* Pt2Br5ClI2 (space group Cm): PET-OMAD-S+D3(BJ) (machine-learned potential) unit cell volume (20 atoms) 499.3 Å³
* strontium manganese oxide Sr2MnO3 (space group Immm): HSE06 unit cell volume (Z = 2) 176.5 Å³, volume per atom 14.71 Å³
* zinc cobalt telluride Zn3CoTe5 (space group P21): r2SCAN+rVV10 conventional cell volume (Z = 8) 1902 Å³
* C10H8Br2Fe (space group P21): PET-OMat-S+D3(BJ) (machine-learned potential) cell volume 474.2 Å³, number of formula units Z 2
* intermetallic CeRu5Al4 (space group R-3m): r2SCAN cell volume (hexagonal axes) 434.1 Å³, number of formula units Z 3
* intermetallic PdSn2 (space group F-43m): r2SCAN unit-cell volume 2165 Å³, number of formula units Z 32
* Ge3Sc2Se3Te3 (space group C2/m): PET-OMat-S (machine-learned potential) unit-cell volume (Z = 2) 578.3 Å³, volume per atom 26.28 Å³
* rutile TiO2 (space group P42/mnm): PBE unit cell volume 64.22 Å³, number of formula units Z 2